DFT results

At the LDA level, hexagonal WSSe [P-6m2, hexagonal] (under biaxial strain of -0.5% in the (0001) plane) shows a hole mass (harmonic mean over directions) of 0.774 m_e. According to r²SCAN, trigonal Al$_{6}$N$_{5}$P [P31m, trigonal] has a lowest optical phonon at the zone centre (negative if imaginary) of 210.6 cm⁻¹, a mean lattice thermal conductivity at 300 K of 78.84 W/(m K), a lattice thermal conductivity across the c axis at 300 K of 76.00 W/(m K), a lattice thermal conductivity along the c axis at 300 K of 84.52 W/(m K) and a mean lattice thermal conductivity at 300 K with a single isotope of each element of 78.87 W/(m K). According to r2SCAN+U, BiNiIn2O6 [R3] has a mean Bader basin volume (Bi) of 15.6 Å³, a mean Bader basin volume (Ni) of 9.4 Å³, a mean Bader basin volume (In) of 12.1 Å³ and a mean Bader basin volume (O) of 13.0 Å³. At the r²SCAN level, orthorhombic CaAlO(BO$_{3}$) [Ccc2, orthorhombic] (remark: signs depend on the cell's orientation) shows a piezoelectric strain coefficient (d15) of 0.7 pC/N, a piezoelectric strain coefficient (d24) of 7.0 pC/N, a piezoelectric strain coefficient (d31) of 0.6 pC/N, a piezoelectric strain coefficient (d32) of 4.9 pC/N and a piezoelectric strain coefficient (d33) of -2.0 pC/N. At the r2SCAN and r2SCAN+rVV10 level, rhombohedral BaSrSeS [R3m, rhombohedral] shows a largest Pockels coefficient of 0.18 pm/V, a largest n3r of 1.81 pm/V and a largest n3r over the permittivity along the field of 0.16 pm/V. According to Boltzmann equation in PET-MAD, on a structure that the potential relaxed and DFT didn't, cubic RuBe$_{4}$Si [F-43m, cubic] (temperature: 300) (remark: without scattering by electrons) has a lattice thermal conductivity along b at 300 K by the Boltzmann equation in a learned potential of 19.56 W/(m K) and a lattice thermal conductivity along c at 300 K by the Boltzmann equation in a learned potential of 19.56 W/(m K). At the r²SCAN level, tetragonal Zr$_{2}$TiIn [P4/mmm, tetragonal] shows a bulk modulus of 95 GPa. At the r2SCAN+rVV10 with HSE06 band edges level, a CuBSe$_{2}$(110)/La$_{2}$SiO$_{5}$(10-1) stack shows a valence offset (film less substrate) of 1.92 eV and a conduction offset (film less substrate) of -1.98 eV. According to r2SCAN+rVV10, InGaAs$_{2}$(100) [zincblende (110)] on Rb$_{2}$CaH$_{4}$(001) has a work of separation of 0.41 J/m², a shortest distance across of 1.80 Å and an interface dipole of 2.43 eV. At the r²SCAN level, orthorhombic NaTlO [Pmmn, orthorhombic] shows a hole mass (harmonic mean over directions) of 0.855 m_e. According to HSE06, a v$_\text{Cu}$ center in orthorhombic Cu$_{3}$PSe$_{4}$ [Pmn2$_{1}$, orthorhombic] (position 2a, x/a = 0, y/b = 0.15, z/c = 0) has a transition level above valence band (0/-1) of 0.04 eV and a transition level below conduction band (0/-1) of 1.02 eV. At the r²SCAN level, monoclinic Ag$_{2}$PO$_{4}$ [P2$_{1}$/m, monoclinic] shows a formation energy of -1.23 eV/atom. According to r²SCAN, PtZnSi [Pnma] has a states at the Fermi level of 0.21 per eV per atom. According to r²SCAN, orthorhombic MgNiSb [Pnma, orthorhombic] has a mean Bader charge (Mg) of 1.59 e, a mean Bader charge (Ni) of -0.56 e and a mean Bader charge (Sb) of -1.03 e. According to PET-OMat-S (machine-learned potential), MgZn3STe3 [Amm2] (-1% uniaxial strain along [100]) has an energy relative to the unstrained cell of 0.458 meV/atom and a uniaxial stress, positive in tension of -0.517 GPa. According to r²SCAN, orthorhombic LaY$_{2}$TaO$_{7}$(110) [Cmcm, orthorhombic] (outermost layer half a plane of O, subsurface 3 O, from the bulk band edges) has a surface ionization energy of 7.20 eV. According to r2SCAN+rVV10, Zn$_{38}$Mg$_{12}$O$_{50}$ glass (remark: a learned potential made the glass) has a harmonic heat capacity (500 K) of 0.636 J/(g K) and a harmonic heat capacity (600 K) of 0.654 J/(g K). At the r2SCAN+U level, trigonal Ba$_{3}$Fe$_{2}$WO$_{9}$ [P-3m1, trigonal] shows a rms displacement at 298 K (O, c) of 0.083 Å and a rms displacement at 298 K (O, perpendicular to c) of 0.082 Å. According to GW (G0W0@r2SCAN), BiSe2 [C2/m] has a calculated least direct gap of 1.33 eV, a quasiparticle weight at valence top of 0.76, a quasiparticle weight at conduction bottom of 0.78, a calculated band gap with spin-orbit coupling of 0.79 eV and a calculated least direct gap with spin-orbit coupling of 0.99 eV. At the r²SCAN level, orthorhombic Yb$_{3}$Sn$_{5}$ [Cmcm, orthorhombic] shows a formation energy of -0.59 eV/atom. According to r²SCAN, Heusler Co$_{2}$FeSn [Fm-3m, cubic] has a sizes of spin moments (with spin-orbit coupling, Co) of 1.55 μB, a sizes of spin moments (with spin-orbit coupling, Fe) of 3.19 μB and a net spin moment (with spin-orbit coupling) of 6.00 μB per formula unit. At the r2SCAN+rVV10 level, tetragonal EuZnSb$_{2}$ [P4/nmm, tetragonal] shows a mean Bader basin volume (Eu) of 20.7 Å³, a mean Bader basin volume (Zn) of 16.4 Å³ and a mean Bader basin volume (Sb) of 32.7 Å³. At the r2SCAN+rVV10 level, monoclinic Na$_{3}$LaNp$_{2}$Te$_{6}$ [C2/m, monoclinic] shows an effective density of valence states at 300 K of 1e+19 per cm³, a distance to the next valence band of its spin of 0.13 eV and a distance to the valence top of the other spin of 0.95 eV. According to r2SCAN+U, trigonal Ba$_{3}$Mn$_{2}$WO$_{9}$ [P-3m1, trigonal] has a magnetisation of 0.47 T and a spin polarisation at Fermi level of 100 %. According to r²SCAN, a neutral v$_\text{N}$ center in tetragonal Ca$_{2}$NiCoN$_{2}$ [P4$_{2}$/mnm, tetragonal] has a change of the net moment by a vacancy of 1.01 μB. According to r²SCAN, 4H-Cu [P63/mmc] has a resistivity at 300 K of 2.0 μΩ cm. When Cu (fcc, Fm-3m) is measured, the resistivity is 1.7 μΩ cm (298 K). According to HSE06, the (001) surface of CsSO3F [P21/c] (ending in OF over 2 O, from the bulk band edges) has a surface electron affinity of 0.66 eV. According to r2SCAN+rVV10, tetragonal Na$_{2}$MnGe$_{2}$Se$_{6}$ [I4/mcm, tetragonal] has a highest phonon frequency of 314 cm-1, a mean phonon frequency of 145 cm-1, a Debye temperature of the mean phonon frequency of 279 K, a widest phonon gap of 15 cm-1, a zero point energy of 27.0 meV/atom and an isochoric specific heat at 298 K of 0.362 J/(g K). At the r²SCAN level, monoclinic PbTi$_{3}$O$_{7}$ [P2$_{1}$/m, monoclinic] shows an electrons per atom (filled shells, O 2p) of 4.9 and a band centre from the valence band top (filled shells, O 2p) of -2.97 eV. According to r²SCAN, LaFeN2 [P3121] (at 600 K) has a frequency below which heat is carried in 100 nm grains (50%) of 62 cm-1 and a frequency below which heat is carried in 100 nm grains (90%) of 134 cm-1. According to r2SCAN shifted to the HSE06 gap, α-Na$_{2}$NpO$_{4}$ has a refractive index at 589 nm (along a) of 1.81, a refractive index at 589 nm (along b) of 1.96 and a refractive index at 589 nm (along c) of 2.09. At the HSE06 level, monoclinic SrIr$_{2}$Sb$_{2}$ [P2$_{1}$/m, monoclinic] shows a calculated band gap with spin-orbit coupling of 0.00 eV.